{"compound": "orthorhombic La-Ni-Ga compound LaNi2Ga2", "space_group": "No. 70", "method": "r²SCAN", "resistivity times mean free path along worst axis [×10⁻¹⁶ Ω m²]": 19.9}
{"compound": "tetragonal Y-Ru-Sn compound YRu4Sn6", "space_group": "No. 121", "method": "r²SCAN", "density of states within about 0.4 eV of the Fermi level [states/eV per atom]": 0.556}
{"compound": "monoclinic magnesium zinc sulfide Mg2ZnS3", "space_group": "No. 9", "system": "S on the Zn site (S_Zn)", "method": "r2SCAN with HSE06 band edges", "emission width at 300 K (hole capture at charge -1) [eV]": 0.58}
{"compound": "orthorhombic yttrium copper sulfide YCuS2", "space_group": "No. 19", "method": "r²SCAN", "energy above hull [meV/atom]": 52, "cohesive energy [eV/atom]": 5.03, "density [g/cm³]": 4.49}
{"compound": "monoclinic Si4GeSn3", "space_group": "No. 8", "system": "uniaxial [100] strain of -3%, laterally clamped", "method": "r²SCAN", "mean distance to the nearest neighbour [Å]": 2.458, "shortest distance from Sn to its first shell of neighbours [Å]": 2.543, "longest distance from Sn to its first shell of neighbours [Å]": 2.711}
{"compound": "monoclinic barium zinc titanium oxide BaZnTi2O6", "space_group": "No. 15", "method": "r²SCAN", "energy above hull [meV/atom]": 78, "cohesive energy [eV/atom]": 5.96, "density [g/cm³]": 4.25}
{"compound": "cubic Sc-Ir-Sn compound ScIrSn", "space_group": "No. 216", "method": "PET-OMAD-S (machine-learned potential)", "remark": "without LO-TO splitting", "highest zone-center phonon frequency [cm⁻¹]": 213}
{"compound": "cubic Ti-Tc-Ir-Sn compound TiTcIrSn", "space_group": "No. 216", "method": "HSE06", "calculated least direct gap [eV]": 0.95, "calculated band gap with spin-orbit coupling [eV]": 0.79, "calculated least direct gap with spin-orbit coupling [eV]": 0.97}